Computed values

1. CsNaHfS3 [Cmcm, No. 63]: r2SCAN+rVV10 quadrupole coupling size (Na) 0.521 MHz, highest NQR line (Na) 0.297 MHz, field gradient Vzz (Hf) 10.6 ×10²¹ V/m², field gradient's asymmetry (Hf) 0.15, quadrupole coupling size (Hf) 862 MHz, highest NQR line (Hf) 184 MHz
2. ScH3 [Fm-3m, No. 225], electrons: HSE06 + SOC Seebeck coefficient at 600 K (doping 1e+18 per cm³) -13 μV/K, Seebeck coefficient at 600 K (doping 1e+19 per cm³) -13 μV/K, Seebeck coefficient at 600 K (doping 1e+20 per cm³) -14 μV/K, Seebeck coefficient at 600 K (doping 1e+21 per cm³) -20 μV/K
3. SrCaP2 [P-62m, No. 189]: r2SCAN and r2SCAN+rVV10 static dielectric constant 11.2
4. costibite CoSbS: r2SCAN electrons per atom (filled shells, S 3p) 4.6, band centre from the Fermi level (filled shells, S 3p) -4.69 eV